formula  symmetry  method  remark  result
NiIn4  I41/a  DFT-PBEsol  doubtful: this method may have relaxed the cell to another structure than the given one  unit cell volume (20 atoms) 438.2 Å³
HfSr2S4  Pbca, no. 61  r2SCAN+rVV10  -  unit cell volume 717.9 Å³; number of atoms in the cell 28
InAg2Mg  Fm-3m, no. 225  DFT-r2SCAN  -  unit cell volume (16 atoms) 299.8 Å³
Pt3P4  P2_1/c, no. 14  r2SCAN+rVV10  -  unit cell volume 234.6 Å³; number of atoms in the cell 14
ZnAgLiGeO4  Pc, no. 7  DFT-r2SCAN  -  unit cell volume (Z = 2) 196.2 Å³
CuCo2Ba  Cm, no. 8  DFT-HSE06  doubtful  unit cell volume 187.3 Å³; number of atoms in the cell 8; volume per atom 23.41 Å³
BaPtTe  P-6m2  PET-OMat-S (machine-learned potential)  -  unit cell volume (Z = 1) 89.85 Å³
WRh2O6  P-31m, no. 162  DFT-PBEsol  -  unit cell volume 92.61 Å³; number of atoms in the cell 9; volume per atom 10.29 Å³